{"compound": "Au₃Si", "space_group": "Pm3̄m", "method": "DFT-HSE06", "calculated energy gap [eV]": 0.00}
{"compound": "RbCuTiS₃", "space_group": "P2₁/m", "method": "r2SCAN shifted to the HSE06 gap", "calculated E_onset − Eg [eV]": 0.19, "threshold energy for direct absorption of 10 per micrometer [eV]": 2.00, "direct-transition absorption coefficient α(589 nm) [per μm]": 15, "ideal solar cell efficiency η (thickness L = 0.5 μm, direct absorption) [%]": 24.6}
{"compound": "ordered In₀.₂₅Al₀.₇₅N", "space_group": "Cm", "method": "DFT-HSE06", "calculated energy gap [eV]": 3.50}
{"compound": "Ta₂O₃(TeO₃)₂", "space_group": "P2₁/c", "method": "DFT-r2SCAN", "O 2p PDOS per atom integrated over occupied states": 4.9, "VBM-referenced center of mass of the occupied O 2p partial DOS [eV]": -2.31}